First-principles data

formula; symmetry; method; mean interband contribution to Im ε between 800 and 2500 nm; average C_abs/V of a small sphere in water (λ = 700–1350 nm) [μm² per μm³]; average C_abs/V of a small sphere in water (λ = 400–700 nm) [μm² per μm³]
tetragonal MgIn2; I4/mmm; DFT (r2SCAN); 54.9; 1.2; 3.7
tetragonal YNi2Si2; I4/mmm; DFT (r2SCAN); 26.9; 7.2; 21.8
trigonal Mg5Ga3; P-31m; DFT (r2SCAN); 69.1; 1.7; 6.9